r2SCAN run on BiAgSr (space group P6₃/mmc, No. 194) finished: unit cell volume (Z = 2) = 181.5 Å³
LDA run on Si3Ge5 (space group P-43m) finished: volume of the conventional unit cell (8 atoms) = 167.1 Å³
PET-MAD-S 1.6 (machine-learned potential) run on GaIn₅As₂Sb₄ (space group Cm, No. 8) finished: unit cell volume = 758.3 Å³, number of atoms in the cell = 24
rev-vdW-DF2 run on HfSnS2Te2 (space group P3m1) finished: volume of the conventional unit cell (6 atoms) = 166.3 Å³
r²SCAN+rVV10 run on Hf4ZrSn2Sb2 (space group Cmcm) finished: cell volume V (36 atoms) = 773.6 Å³, volume per atom = 21.49 Å³
r²SCAN+rVV10 run on MnYLa₂O₆ (space group P2₁/c, No. 14) finished: volume of the unit cell = 276.2 Å³, number of atoms in the cell = 20
HSE06 run on ZnScSe2 (space group R-3m) finished: unit cell volume (hexagonal axes) = 248.6 Å³, number of atoms in the cell = 12, volume per atom = 20.72 Å³
SevenNet-0 (machine-learned potential) run on MnSrGe (space group P4/nmm, No. 129) finished: cell volume (Z = 2) = 167.2 Å³
rev-vdW-DF2 run on GeBi₄Te₇ (space group P3̄m1, No. 164) finished: unit-cell volume (12 atoms) = 400.2 Å³
r2SCAN run on InAl₃AsBi₃ (space group Amm2, No. 38) finished: volume of the conventional unit cell (16 atoms) = 499.0 Å³
PBEsol run on Ni6Cu2Sn4BiSb (space group P1) finished: unit cell volume (Z = 1) = 233.2 Å³, volume per atom = 16.66 Å³
LDA run on KCsAl2Si2 (space group P4mm) finished: unit cell volume = 154.2 Å³, number of formula units Z = 1, volume per atom = 25.70 Å³
HSE06 run on AuNa₃O (space group Pm3̄m, No. 221) finished: cell volume V = 96.00 Å³, number of formula units Z = 1, volume per atom = 19.20 Å³
HSE06 run on ordered Sr₀.₅Ca₀.₅PtGeSi₂ (space group Amm2, No. 38) finished: conventional cell volume = 374.3 Å³, number of atoms in the cell = 20, volume per atom = 18.71 Å³
r2SCAN run on Pb₂Os₅Na₃ (space group P3̄m1, No. 164) finished: unit cell volume = 1742 Å³, number of formula units Z = 8
rVV10 run on Bi₅SbSe₃Te₃ (space group P3m1, No. 156) finished: cell volume V = 398.9 Å³, number of formula units Z = 1
PET-OMat-S (machine-learned potential) run on AgHfSb (space group P4/nmm) (remark: doubtful: it relaxed to a cell whose proportions differ from the given one's by over 8%) finished: unit cell volume (Z = 2) = 136.8 Å³, volume per atom = 22.79 Å³
PET-OMat-S (machine-learned potential) run on alpha-aluminum orthophosphate finished: unit cell volume = 246.4 Å³, number of atoms in the cell = 18, volume per atom = 13.69 Å³
PBE+D3(BJ) run on ordered In₀.₅Ga₀.₅Se (space group P6̄m2, No. 187) finished: cell volume V (8 atoms) = 214.7 Å³
vdW-DF-cx run on indium monosulfide (InS) (space group P6₃/mmc, No. 194) finished: unit cell volume = 212.5 Å³, number of atoms in the cell = 8
PBE+D3(BJ) run on β-gallium(II) selenide (space group P6₃/mmc, No. 194) finished: cell volume = 196.2 Å³, number of atoms in the cell = 8
LDA run on NiCu₃ (space group P6̄m2, No. 187) finished: volume of the conventional unit cell = 42.47 Å³, number of atoms in the cell = 4
r2SCAN run on Al₂Ni₄TiZr (space group P4/mmm, No. 123) finished: unit cell volume = 106.3 Å³, number of formula units Z = 1, volume per atom = 13.29 Å³
PBE run on Si₂GeSn (space group R3m, No. 160) finished: cell volume V (hexagonal axes) = 298.2 Å³, number of formula units Z = 3